We ran r²SCAN and r²SCAN+rVV10 on Mg2SnSiAs4 (I-4) (remark: signs depend on the cell's orientation) and found that its linear EO (Pockels) coefficient r63 is 3.33 pm/V, its linear EO (Pockels) coefficient r41 is 3.20 pm/V, its linear EO (Pockels) coefficient r51 is 0.82 pm/V and its linear EO (Pockels) coefficient r13 is 0.72 pm/V.
We ran r2SCAN on CsSi(P2O7)F (P21) (remark: signs depend on the cell's orientation) and found that its linear EO (Pockels) coefficient r41 is 0.07 pm/V and its linear EO (Pockels) coefficient r52 is 0.05 pm/V.